Calculated properties

With rev-vdW-DF2, we obtain for cubic RhLi2Sb in F-43m a lowest ω_opt(Γ) (< 0 if imaginary) of 144.8 cm^-1.
Calculations on tetragonal La2GeMoO8 in I-4 with DFT (r2SCAN) yield a lowest ω_opt(Γ) (< 0 if imaginary) of 75.59 cm^-1, an ε∞ (isotropic average) of 4.285, an orientationally averaged refractive index in the long-wavelength limit of 2.070 and a birefringence Δn (ne − no) of -0.047.
Calculations on tetragonal Cu5Cr in P4/mmm (on the lattice of CrNi5) with MACE-MPA-0 (machine-learned potential) yield a lowest ω_opt(Γ) (< 0 if imaginary) of 101.8 cm^-1.
With r2SCAN+rVV10, we obtain for trigonal TaZrTiSe6 in P3m1 (-0.75% biaxial strain in the (0001) plane) a lowest ω_opt(Γ) (< 0 if imaginary) of 21.51 cm^-1.
Calculations on tetragonal InScY2N in P4/mmm with DFT-PBEsol yield a lowest ω_opt(Γ) (< 0 if imaginary) of 113.2 cm^-1.
With DFT (r2SCAN), we obtain for tetragonal Co2RuW in P4/mmm a lowest ω_opt(Γ) (< 0 if imaginary) of 131.1 cm^-1.
Calculations on orthorhombic In2O3 in Pbcn (+4.5% biaxial strain in the (001) plane, other dimensions held) with DFT (r2SCAN) yield a lowest ω_opt(Γ) (< 0 if imaginary) of 90.08 cm^-1.
With DFT-PBEsol, we obtain for monoclinic GaIn3AsPSb2 in Cm (-1.5% biaxial strain in the (001) plane, other dimensions held) a lowest ω_opt(Γ) (< 0 if imaginary) of 30.46 cm^-1.
Calculations on Ag2CdGeSe2Te2 in C2 (+0.5% uniaxial strain along [010]) with DFT (r2SCAN) yield a lowest ω_opt(Γ) (< 0 if imaginary) of 27.87 cm^-1.
Calculations on tetragonal SnAg2MgTe4 in I-4 (-2.4% uniaxial strain along [100]) with DFT (r2SCAN) yield a lowest ω_opt(Γ) (< 0 if imaginary) of 27.56 cm^-1.
With DFT (LDA), we obtain for α-Co in P6_3/mmc a lowest ω_opt(Γ) (< 0 if imaginary) of 167.4 cm^-1.
Calculations on Cd2TiO4 in C2/m with MACE-MPA-0+D3(BJ) (machine-learned potential) yield a lowest ω_opt(Γ) (< 0 if imaginary) of -138.4 cm^-1.
Calculations on rhombohedral Sb2S2Se in R-3m (at 4.5 GPa) with r2SCAN+D3(BJ) yield a lowest ω_opt(Γ) (< 0 if imaginary) of 63.10 cm^-1.
With DFT-PBEsol, we obtain for Cs3F2Br in P-3m1 (-1.5% biaxial strain in the (10-10) plane) a lowest ω_opt(Γ) (< 0 if imaginary) of 38.43 cm^-1, an ε∞ (isotropic average) of 2.635 and an orientationally averaged refractive index in the long-wavelength limit of 1.623.
With rVV10, we obtain for trigonal Zn2SCl2 in P-3m1 a lowest ω_opt(Γ) (< 0 if imaginary) of -34.27 cm^-1.
With DFT (r2SCAN), we obtain for rhombohedral Ga2In3P2Sb3 in R3m (+1% uniaxial strain along [0001]) a lowest ω_opt(Γ) (< 0 if imaginary) of 29.28 cm^-1.
With DFT (r2SCAN), we obtain for CaTi2O4-type Al2MgO4 a lowest ω_opt(Γ) (< 0 if imaginary) of 117.7 cm^-1, a mean phonon thermal conductivity κph at a temperature of 300 K of 15.39 W/m·K and an isotropic average of the lattice thermal conductivity tensor at 300 K in the absence of isotopic disorder of 15.56 W/m·K. In the lab, Al2MgO4 (Fd-3m) shows a thermal conductivity of 15 W/(m K) (ceramic).
With GAM, we obtain for cubic AlCuRu2 in Fm-3m a lowest ω_opt(Γ) (< 0 if imaginary) of 171.3 cm^-1.
Calculations on orthorhombic Co6TaHf2Sc3 in Cmmm with DFT-PBEsol yield a lowest ω_opt(Γ) (< 0 if imaginary) of 84.23 cm^-1.
Calculations on VPtNi in P-6m2 with hybrid DFT (HSE06) yield a lowest ω_opt(Γ) (< 0 if imaginary) of 66.68 cm^-1.
Calculations on LaSc2Cu in P4mm (on the lattice of LaY2Cu) with DFT-PBEsol yield a lowest ω_opt(Γ) (< 0 if imaginary) of 60.19 cm^-1.
With DFT-PBEsol, we obtain for monoclinic WZr2 in C2/m a lowest ω_opt(Γ) (< 0 if imaginary) of 77.84 cm^-1.
Calculations on ZnSiN2 in R3m (at 3 GPa) with DFT-PBEsol yield a lowest ω_opt(Γ) (< 0 if imaginary) of 162.5 cm^-1, a mean phonon thermal conductivity κph at a temperature of 300 K of 60.62 W/m·K, a lattice thermal conductivity perpendicular to the c axis at 300 K of 68.01 W/m·K, a lattice thermal conductivity κL along c at 300 K of 45.85 W/m·K and an isotropic average of the lattice thermal conductivity tensor at 300 K in the absence of isotopic disorder of 70.68 W/m·K.
Calculations on Na2CsNbO4 in I-42m (-1% biaxial strain in the (001) plane) with PET-OMAD-S (machine-learned potential) yield a lowest ω_opt(Γ) (< 0 if imaginary) of 91.50 cm^-1.
With SevenNet-0 (machine-learned potential), we obtain for rhombohedral AlGa2Y4 in R-3m a lowest ω_opt(Γ) (< 0 if imaginary) of 63.44 cm^-1.
With DFT (r2SCAN), we obtain for monoclinic Na2SbInTe4 in P2/m a lowest ω_opt(Γ) (< 0 if imaginary) of 39.60 cm^-1.
With DFT-PBEsol, we obtain for Co2PtNiAlSi in I212121 (-1% biaxial strain in the (100) plane) a lowest ω_opt(Γ) (< 0 if imaginary) of 86.95 cm^-1.
Calculations on tetragonal FeRuLaP2 in I-4m2 with MACE-MPA-0 (machine-learned potential) yield a lowest ω_opt(Γ) (< 0 if imaginary) of 49.75 cm^-1.
With PET-OMat-S (machine-learned potential), we obtain for tetragonal SiAs in I4mm (on the lattice of GeAs) a lowest ω_opt(Γ) (< 0 if imaginary) of 164.5 cm^-1.
Calculations on SiH8 in I-4m2 (at 0.5 GPa) with rev-vdW-DF2 yield a lowest ω_opt(Γ) (< 0 if imaginary) of 77.18 cm^-1.
With hybrid DFT (HSE06), we obtain for cubic SnHf3 in Pm-3n (on the lattice of Nb3Sn) a lowest ω_opt(Γ) (< 0 if imaginary) of 98.29 cm^-1.
Calculations on trigonal In2Se in P-3m1 (-1% biaxial strain in the (11-20) plane) with DFT (LDA) yield a lowest ω_opt(Γ) (< 0 if imaginary) of 92.49 cm^-1.